DFT results

At the r2SCAN+rVV10 level, Lu2CI2 [P-3m1, no. 164] shows a conduction-band density-of-states effective mass of 1.7 m_0, a CB effective density of states at room temperature of 5.5e+19 per cm³, an E_CB2 − E_CB1 of 3.18 eV, a m_h of 0.63 m_0, a DOS effective mass m*_DOS (holes) of 1.3 m_0 and an effective density of states in the valence band at room temperature of 3.5e+19 per cm³. At the r2SCAN level, Mn5VTa6 [Cmmm, no. 65] shows a Curie temperature T_C of 186 K, a magnetic ordering temperature in the mean-field approximation of 244 K, a Θ_CW of 244 K and a magnon energy bandwidth of 257 meV. At the a learned potential level, Ga10Ge7As19Se55S9 glass (at.%) shows a mass density of 4.141 g/cm^3, a number of atoms per unit volume of 34.335 atoms/nm³ and a mean coordination number (MCN) of 2.584. At the r2SCAN+rVV10 level, NiZnTe [R3m, no. 160] shows an imaginary part of the interband dielectric function at 3 eV of 7.1 and an imaginary part of the interband dielectric function at 5 eV of 8.6. At the r2SCAN+rVV10 level, tetragonal MoO2(100) deposited on Bi2Ru2O7(111) shows a work of separation (WoS) of 1.61 J m⁻² and a shortest interfacial contact distance of 1.79 Å. According to SevenNet-0 (machine-learned potential), Co3Fe2Ni2 [R3m, no. 160] has a frequency of the lowest Γ-point optical mode (negative values denote imaginary frequencies) of 41.46 cm⁻¹. At the r2SCAN level, Ru4ThY3 [R-3m, no. 166] shows an unscreened plasma energy of the conduction electrons of 4.34 eV, a lowest plasmon energy of 11.81 eV, a plasmonic FOM (−Re ε/Im ε) at 633 nm of 0.05, an opaque-surface solar absorptance α_sol of 42 %, a daylight transmission at 10 nm thickness of 32 % and a bandwidth of hyperbolic dispersion of 0.00 eV. According to r2SCAN+rVV10 with HSE06 band edges, Bi2Se3(0001) with a hexagonal NbN(10-10) overlayer (remark: this method failed a lab check: a barrier's change between two metals on one substrate) has a Φ_Bp of 0.223 eV. At the r2SCAN level, Ga2Sr3 [C2/c, no. 15] shows a C44 of 15.7 GPa, a C55 of 25.6 GPa, a C66 of 15.1 GPa, a C15 of -16.7 GPa, a C25 of 14.3 GPa and a C35 of -0.5 GPa. According to r2SCAN, a configurationally random alloy of Ti0.125Al0.875N [P63mc, no. 186] has a mixing enthalpy of 106.0 meV per atom, a solid-solution interaction parameter W of 1.939 eV per shared site, a net spin magnetic moment per atom of 0.06 μB per atom, a ρ of 3.39 g/cm^3 and an excess volume relative to Vegard's law of 1.4 %. According to r2SCAN+rVV10, Sr6Ge2NS [P21/c, no. 14] has a local magnetic moment on Ge of 0.24 μB. At the r2SCAN with spin–orbit coupling level, tetragonal InAgS2 (remark: The undoped crystal's own electrons and holes change the coefficient by 10 μV/K or more up to 10¹⁸ per cm³ at 900 K, and the second set's often at heavier doping and lower temperature too. Those values hang on the gap, and on giving electrons and holes the same relaxation time. r2SCAN usually makes a gap too narrow. HSE06 gives these bands a gap of 1.48 eV) shows an undoped a-axis Seebeck coefficient at 600 K of -524 μV/K, an undoped a-axis Seebeck coefficient at 900 K of -353 μV/K, an undoped c-axis Seebeck coefficient at 600 K of -499 μV/K and an undoped c-axis Seebeck coefficient at 900 K of -351 μV/K.